When Cs₂CaMgAs₂ (space group P4̄m2) is calculated with HISS, the unit cell volume (Z = 1) is 203.0 Å³ and the volume per atom is 33.84 Å³.
We ran r2SCAN on CaTi₂N₃ (space group Immm) and found that its unit-cell volume is 142.9 Å³, its number of atoms in the cell is 12 and its volume per atom is 11.91 Å³.